First-principles data

Task: estimate the vdW-DF3-opt2 result for HgNH₂Br (Pmma).
Answer: volume of the conventional unit cell 165.0 Å³ and number of formula units Z 2

Q: What does SevenNet-0 (machine-learned potential) give for CuPd₂Ni₂ (Cmcm)?
A: The volume of the conventional unit cell is 258.6 Å³ and the number of formula units Z is 4.